Simulation summary

[r²SCAN] FrKMnF₅ [No. 47]: magnetic moment per formula unit = 0.00 μB
[DFT-LDA] Fe₃SnAl₂ [No. 123] (remark: another spin order may be lower): magnetic moment per formula unit = 1.08 μB
[GGA-PBEsol] LaAgAu [No. 62]: magnetic moment per formula unit = 0.00 μB
[HSE] Be₂GeO₄ [No. 148]: magnetic moment per formula unit = 0.00 μB
[r²SCAN+rVV10] ZrTi₃C₂F₄ [No. 6]: magnetic moment per formula unit = 0.00 μB
[WC] Fe₂PBr [No. 166] (remark: another spin order may be lower): magnetic moment per formula unit = 1.97 μB
[r²SCAN] Nb18VGa11 [C2]: magnetic moment per formula unit = 0.00 μB
[r²SCAN+rVV10] Ca4As2O [I-42d]: magnetic moment per formula unit = 0.00 μB
[PBE+U] Sr₂YV₃O₈ [No. 123] (remark: another spin order may be lower): magnetic moment per formula unit = 6.01 μB
[GGA-PBE] FeNiTi₂O₆ [No. 146] (remark: another spin order may be lower): magnetic moment per formula unit = 4.43 μB
[r²SCAN+SOC] Mn₃N₂ [No. 139] (remark: not the ground state): magnetic moment per formula unit = 8.87 μB
[r²SCAN] BaZn(SeO₃)₂ [No. 14]: magnetic moment per formula unit = 0.00 μB
[r²SCAN+rVV10] ZnIrCl₆ [No. 5]: magnetic moment per formula unit = 1.00 μB
[r²SCAN] Na₃RhO₄ [No. 139] (remark: another spin order may be lower): magnetic moment per formula unit = 2.00 μB
[r²SCAN+U] Ti2O3 [P21/c]: magnetic moment per formula unit = 0.00 μB
[r²SCAN] Sc₂CrC₃ [No. 55]: magnetic moment per formula unit = 1.10 μB
[r²SCAN] LuCo3B2 [P6/mmm]: magnetic moment per formula unit = 0.27 μB
[SOGGA11] BaSrMn2F12 [R-3m] (remark: another spin order may be lower): magnetic moment per formula unit = 6.00 μB
[r²SCAN] Ba2V3O9 [P21]: magnetic moment per formula unit = 0.00 μB
[r²SCAN] FeNb₂O₆ [No. 12] (remark: other calculations of this phase find no net moment): magnetic moment per formula unit = 4.00 μB
[r²SCAN] Ta₂ReIr [No. 225]: magnetic moment per formula unit = 0.00 μB
[r²SCAN] KBa₂Pt₈ [No. 156]: magnetic moment per formula unit = 0.00 μB
[vdW-DF-C09] Ag₂FePbS₄ [No. 42]: magnetic moment per formula unit = 0.00 μB
[r²SCAN] Li₂MoO₄ [No. 148]: magnetic moment per formula unit = 0.00 μB